First-principles data

Within PBEsol, Ge3Si3C2 (Pmm2) is found to have a cell volume of 125.9 Å³, a number of formula units Z of 1 and a volume per atom of 15.74 Å³. Within PET-OMAD-S (machine-learned potential), Ag$_3$Cd (Pm-3m) is found to have a cell volume of 69.24 Å³, a number of formula units Z of 1 and a volume per atom of 17.31 Å³. Within r2SCAN, Rb$_2$Pt (Fm-3m) is found to have a cell volume of 485.3 Å³ and a number of atoms in the cell of 12. BaSiP$_2$ (I-42d) was studied in r²SCAN+rVV10, where its cell volume (16 atoms) equals 389.8 Å³ and its volume per atom equals 24.36 Å³. Within PBEsol, gadolinium orthogallate (C2/m) is found to have a cell volume of 252.9 Å³, a number of atoms in the cell of 20 and a volume per atom of 12.65 Å³. CdGa2O4 (P-42m) was studied in r2SCAN, where its cell volume (Z = 1) equals 98.35 Å³ and its volume per atom equals 14.05 Å³. Fe$_2$OCl$_4$ (P-1) was studied in r²SCAN+U, where its cell volume (Z = 1) equals 184.0 Å³. Within r2SCAN, MoIrSi (Imma) is found to have a cell volume of 168.9 Å³ and a number of atoms in the cell of 12. ZnAl$_2$SiN$_4$ (I-42m) was studied in PBEsol, where its cell volume equals 165.6 Å³, its number of atoms in the cell equals 16 and its volume per atom equals 10.35 Å³. Within r²SCAN+D3, geversite (platinum diantimonide) is found to have a cell volume of 270.6 Å³ and a number of formula units Z of 4. Within PBE+D3(BJ), ordered In$_{0.5}$Ga$_{0.5}$P$_{0.5}$Sb$_{0.5}$ (R3m) is found to have a cell volume (hexagonal axes, 12 atoms) of 330.5 Å³. Pb$_7$Si$_3$ (R3m) was studied in SevenNet-l3i5 (machine-learned potential), where its cell volume (hexagonal axes) equals 1068 Å³, its number of atoms in the cell equals 30 and its volume per atom equals 35.61 Å³. Within PET-OMat-S (machine-learned potential), SrYbMg$_4$Sb$_4$ (P2/m) is found to have a cell volume of 287.4 Å³ and a number of atoms in the cell of 10. Ba$_3$Ru$_2$O$_{10}$ (Cm) was studied in r2SCAN, where its cell volume equals 1639 Å³, its number of atoms in the cell equals 90 and its volume per atom equals 18.21 Å³. Within r²SCAN+rVV10, Rb$_3$Mn$_2$Cl$_7$ (I4/mmm) is found to have a cell volume of 647.0 Å³ and a number of formula units Z of 2. Within revPBE, cubic BaF2 (Fm-3m) is found to have a cell volume of 256.2 Å³ and a number of formula units Z of 4.